First-principles data

Formula & Symmetry & System & Functional & Remark & Result \\
\hline
monoclinic Tl2BiP2S7 & C2/c & geometry: r2SCAN-rVV10 & G0W0 from HSE06 & - & calculated E_g^dir 3.40 eV \\
rutile titanium(IV) oxide & P42/mnm & Ti vacancy defect & HSE06 & sensitive to the host's soft mode; the host may rearrange around v_Ti(0) & ε(-4/0) − E_v 1.07 eV; E_c − ε(-4/0) 2.31 eV \\
amorphous SiAlLaOxNy (Si:Al:La = 69:25:6, O:N = 45:55) & - & - & r²SCAN & a learned potential made the glass & dielectric constant κ (static) 9.397 \\
LaPtSbO6 & P312 & electrons & HSE06 + SOC & - & (PF/τ)_max (300 K) 14 ×10¹⁰ W/(m K² s); (PF/τ)_max (600 K) 27 ×10¹⁰ W/(m K² s); (PF/τ)_max (900 K) 31 ×10¹⁰ W/(m K² s) \\
Sn3AsTeSe & P21/m & - & r2SCAN+rVV10 & - & N_5s(E_F) of Sn in states/(eV·Sn atom) 0.17; N_5p(E_F) of Sn in states/(eV·Sn atom) 0.13; N_4s(E_F) of As in states/(eV·As atom) 0.030; N_4p(E_F) of As in states/(eV·As atom) 0.45; N_5s(E_F) of Te in states/(eV·Te atom) 0.018; N_5p(E_F) of Te in states/(eV·Te atom) 0.45 \\
orthorhombic Sc2AgZn & Pmma & biaxial ε_∥ = +1%, (001) plane & PBEsol & - & average volume per atom 18.9 Å3/atom \\
monoclinic C10H8N4O14SYb2 & C2/c & - & r2SCAN+rVV10 & - & effective hole mass for density of states calculations 3.8 m₀; N_V (300 K) 1.9e+20 cm⁻³; E(VB) − E(VB−1) in the spin channel of the valence-band maximum 0.00 eV; ΔE to VB top of opposite spin 0.02 eV \\
orthorhombic CsLaBeSe3 & Cmcm & - & r2SCAN+rVV10 shifted to the HSE06 gap & - & RI at 589 nm (along a) 2.38; refractive index at 589 nm for light polarized along b 2.23; index of refraction for c-polarized light (589 nm) 2.39 \\
tetragonal FrMoF4 & P4/mbm & - & r2SCAN+U shifted to the HSE06 gap & - & refractive index perpendicular to the c axis at 589 nm 1.65; index of refraction for c-polarized light (589 nm) 1.66 \\
rhombohedral Hf2GeSb & R3m & - & r²SCAN & - & DOS at the Fermi level 0.50 per eV per atom \\
monoclinic molybdenum oxide dibromide & C2/c & - & r2SCAN+U+rVV10 & - & largest atomic magnetic moment 1.52 μ_B; magnetization 0.22 T; energy of the lowest non-ferromagnetic order relative to the ferromagnetic state 2 meV per magnetic atom \\
triclinic AuPSe4 & P-1 & - & r2SCAN+rVV10 & - & hydrostatic pressure coefficient of the energy gap -104 meV/GPa; calculated dE_g/d ln V 1.20 eV; calculated volume deformation potential of the minimum direct band gap 1.49 eV; modulus of hydrostatic compression 11.6 GPa \\
WSi2(001) on Sr3BiN(100) & - & - & r2SCAN+rVV10 & this method failed a lab check: work of separation & interfacial work of separation 1.70 J/m2 \\
η-diiron carbide & - & - & r²SCAN & - & λ at the reflectance dip 440 nm; reflectance at the dip minimum 48 % \\
orthorhombic Dy2PdGe6 & Cmce & - & r²SCAN & - & formation energy per atom -0.62 eV/atom \\
hexagonal Sc3HfN4 & P63/mmc & - & r²SCAN & the magnetic order is undecided & largest atomic magnetic moment 0.11 μ_B; magnetization 0.05 T; modulus of the electron spin polarization P(E_F) 8 % \\
monoclinic MgRu2O5 & C2/c & - & r²SCAN & - & formation energy per atom -1.52 eV/atom \\
orthorhombic ScRu2Si & Cmcm & - & r²SCAN & - & G 87.0 GPa; Young's modulus (Y) 227 GPa; Poisson ratio 0.30; crystallographic density D_x 7.72 g/cc; modulus of hydrostatic compression 190 GPa; universal anisotropy index A^U 0.26 \\
tetragonal CaMgF4 & P4/nbm & - & r²SCAN & - & crystallographic density D_x 3.17 g/cc \\
monoclinic Cu2CdTiS2Se2 & C2 & - & HISS+SOC & - & average volume per atom 21.8 Å3/atom \\
marcasite-type copper diselenide & - & - & r²SCAN & - & bulk modulus B_0 73 GPa \\
monoclinic Rb2VF2Cl4 & C2/m & (1 1 0) surface, t_film = 11.2 Å & CHGNet 0.3.0+D3(BJ) (machine-learned potential) & - & surface formation energy 0.15 J/m2 \\
LaRu2GeP & I4mm & - & r²SCAN & - & mean imaginary part of the interband dielectric function from 800 to 2500 nm 18 \\
orthorhombic ZrMoAl & Amm2 & - & r²SCAN & - & CIELAB lightness L* 81; CIELAB a* 2; CIELAB b* 2; colour coordinate C* (CIELAB) 2 \\
monoclinic Ca3Ga3Al & C2/m & - & r²SCAN & - & EFG V_zz (Al) -0.93 ×10²¹ V/m²; aluminum electric field gradient (EFG) asymmetry parameter 0.97; Al quadrupolar coupling magnitude 3.30 MHz; position of the highest-frequency peak in the aluminum NQR spectrum 0.877 MHz \\
trigonal Pd7Cu4Zn & P-3m1 & - & r²SCAN & - & ħω_p (intraband, unscreened) 4.23 eV; minimum unscreened plasma energy over polarizations 3.88 eV; localised surface plasmon Q factor (−ε_1/ε_2) for 633 nm light 0.50; solar energy absorption of an opaque layer 35 %; VLT (10 nm film) 27 %; hyperbolic spectral bandwidth Δ(ħω) 0.00 eV \\
amorphous Si0.52Mg0.37Al0.11O1.575 & - & - & r2SCAN+rVV10 & a learned potential made the glass; this method failed its lab check; its conductivities tend to be low & thermal conductivity at 600 K from Allen-Feldman theory 1.26 W/mK \\
monoclinic Ca2RuSbO6 & P21/c & - & r²SCAN & - & stiffness coefficient c46 3.8 GPa \\
monoclinic Rb3DyHo2S6 & C2/m & - & r2SCAN+rVV10 & - & formation energy per atom -2.18 eV/atom \\
rhombohedral CdAl4As4S & R3m & conduction electrons & HSE06 + SOC & - & (PF/τ)_max (300 K) 9.2 ×10¹⁰ W/(m K² s); (PF/τ)_max (600 K) 25 ×10¹⁰ W/(m K² s); (PF/τ)_max (900 K) 41 ×10¹⁰ W/(m K² s) \\
orthorhombic W2CoNi & Pmm2 & using the W2RuNi cell parameters & r²SCAN & - & average nearest-neighbor distance 2.651 Å; average distance from the Co site to its 12 nearest neighbors 2.697 Å \\
triclinic Ca2MgAl2Si3O12 & P-1 & (0 1 0) surface, 2 O termination above MgAlO2 & r²SCAN & - & occupied surface-state energy relative to the VBM 0.56 eV; offset of the empty surface band minimum below the bulk CBM 0.63 eV; scalar surface stress ½ Tr f (positive if tensile) 1.2 N/m \\